Sn7GeO16 [Immm, no. 71], germanium vacancy by r2SCAN with HSE06 band edges => (4+/3+) defect level above the top of the valence band 0.16 eV, (4+/3+) defect level below the bottom of the conduction band 2.67 eV, (3-/4-) defect level above the top of the valence band 2.63 eV, (3-/4-) defect level below the bottom of the conduction band 0.21 eV
CsPbAsO4 [P21/m], F on O's site, site 2e at 0.91 0.25 0.69 by r2SCAN with HSE06 band edges => (1+/1-) defect level above the top of the valence band 2.50 eV, (1+/1-) defect level below the bottom of the conduction band 2.23 eV